K2AgPuCl8 (space group P2/m); r²SCAN+rVV10; spontaneous magnetization: 0.097 T
Sb8Se3S9 (space group P-1), interstitial H; DD-RSH-CAM; (+/-) CTL above the VBM: 1.16 eV; (+/-) CTL below the CBM: 0.50 eV
Pt2NdB (space group P6222, hexagonal); r²SCAN (remark: 4f levels left out); theoretical bandgap energy: 0.00 eV
Sn3Pb2BaTe6 (space group C2/m, monoclinic); r²SCAN+rVV10; E_above_hull: 37 meV per atom; atomization energy per atom: 3.44 eV/atom; density: 6.70 g/cm³; formation energy E_f calculated with spin–orbit coupling (SOC): -0.584 eV/atom
Ag2Te2S (space group C2/m, monoclinic); r²SCAN+rVV10; Im ε_inter at ħω = 3 eV: 7.3; Im ε_inter at ħω = 5 eV: 6.6
Sn3RhV12 (space group Pmmm, orthorhombic); r²SCAN; Rh-site V_zz: -0.61 ×10²¹ V/m²; asymmetry parameter η of the Rh EFG tensor: 0.77
MnNaCsS3 (space group Cmcm, orthorhombic); HSE; theoretical bandgap energy: 0.14 eV
Hg2Zn6S6TeSe (space group Imm2, orthorhombic), +0.8% biaxial strain in the (001) plane; Stillinger-Weber (force field); atomic volume: 22.7 Å^3/atom
CuAg2Al (space group I4/mmm), on the lattice of CuAg2In; r²SCAN; DOS within ~0.2 eV of E_F: 0.314 states/eV per atom; Fermi velocity averaged over the Fermi surface: 11.20 10⁵ m/s
Cr2GaCoO6 (space group R3, rhombohedral); r²SCAN+U; electron effective mass for density of states calculations: 2.0 m_e; CB effective density of states at 300 K: 7e+19 cm^-3; energy offset of the next same-spin conduction band: 0.40 eV; energy distance to the bottom of the conduction band of opposite spin: 0.32 eV; effective mass of a hole (m*_h): 6.6 m_e; density of states effective mass of holes: 11 m_e
Ag4AuF (space group P4/mmm); r²SCAN (remark: metallic, and in good metals electrons carry most of the heat); Pugh ratio (K/G): 8.03; longitudinal wave speed c_L: 3.39 km/s; shear wave velocity: 1.11 km/s; average acoustic velocity: 1.26 km/s; Debye temperature θ_D: 149 K; lower limit of lattice thermal conductivity: 0.49 W m⁻¹ K⁻¹
Ga3LaCaS7 (space group P21, monoclinic); r²SCAN (remark: signs depend on the cell's orientation); second-order non-linear optical coefficient d22: -3.01 pm/V; second-order non-linear optical coefficient d23: 2.31 pm/V; second-order non-linear optical coefficient d14: -1.77 pm/V; second-order non-linear optical coefficient d16: -0.39 pm/V